Computed values

Q: What does DFT-r2SCAN give for Nb11RuSi24 [C2]?
A: The total spin moment is 0.00 μB/formula unit.

Task: estimate the DFT-r2SCAN result for MnAl [Pm-3m] (remark: another spin order may be lower).
Answer: total spin moment per formula unit 3.31 μB

Task: estimate the DFT-r2SCAN result for trimagnesium dinitride [Pn-3m].
Answer: total spin moment 0.00 μB per formula unit

Q: What does LAK give for rutile-type cupric fluoride [P4<sub>2</sub>/mnm] (remark: other calculations of this phase find no net moment)?
A: The magnetic moment per formula unit is 1.00 μB.

Task: estimate the DFT-r2SCAN result for Tl4ZrO4 [P-1].
Answer: magnetic moment 0.00 μB per formula unit

Task: estimate the r2SCAN+rVV10 result for Pt<sub>2</sub>AgSe<sub>3</sub> [P-3m1].
Answer: net moment 0.00 μB/formula unit

Q: What does DFT-PBEsol give for MnCo7 [P-6m2] (remark: doubtful)?
A: The net moment is 6.33 μB/formula unit.

Task: estimate the PBE+U result for Mn<sub>2</sub>Tl<sub>3</sub>F<sub>7</sub> [I4/mmm].
Answer: total magnetic moment 0.00 μB per formula unit

Task: estimate the vdW-DF2 result for manganese germanium diarsenide [I-42d] (remark: in its own antiferromagnetic order).
Answer: net magnetic moment 0.00 μB/formula unit

Task: estimate the DFT-r2SCAN result for strontium hexafluorozirconate [Cmme].
Answer: magnetic moment per formula unit 0.00 μB

Task: estimate the DFT-PBEsol result for SnGaTi<sub>4</sub> [P-6m2].
Answer: total magnetic moment 0.00 μB/formula unit

Task: estimate the DFT-PBEsol result for Mo<sub>2</sub>VNbF<sub>12</sub> [I4/mmm] (remark: not the ground state; doubtful: two programs disagree under PBEsol).
Answer: total magnetic moment per formula unit 6.96 μB